Simulation summary

DFT (r2SCAN) gives Y4HfIr5 (space group P4/mmm) a states at the Fermi level of 0.36 per eV per atom.
DFT (r2SCAN) predicts that YPt2Ge (space group Pnma) has a states at the Fermi level of 0.32 per eV per atom.
DFT (r2SCAN) predicts that TaMn2Pt9 (space group P4/mmm) has a states at the Fermi level of 0.71 per eV per atom.
DFT (r2SCAN) predicts that Sc3ZrIn (space group C2/m) has a states at the Fermi level of 0.79 per eV per atom.
DFT (r2SCAN) gives Hf4PS5 (space group C2/m) a states at the Fermi level of 0.32 per eV per atom.
DFT (r2SCAN) predicts that Ni5Rh2Pt2 (space group C2/m) has a states at the Fermi level of 0.95 per eV per atom.
DFT (r2SCAN) gives Sc2TaNbGe2 (space group P-4m2) a states at the Fermi level of 0.43 per eV per atom.
DFT (r2SCAN) gives Ni4Zn3 (space group R-3) a states at the Fermi level of 0.61 per eV per atom.
r²SCAN+U predicts that CoPdIrO6 (space group P-31c) has a states at the Fermi level of 0.090 per eV per atom.
DFT (r2SCAN) predicts that BaSrCuGe2Si (space group Fmmm) has a states at the Fermi level of 0.16 per eV per atom.
DFT (r2SCAN) gives Ta2Nb9 (space group C2/m) a states at the Fermi level of 1.39 per eV per atom.
DFT (r2SCAN) predicts that Co2PdPtSi2 (space group P4mm) has a states at the Fermi level of 0.64 per eV per atom.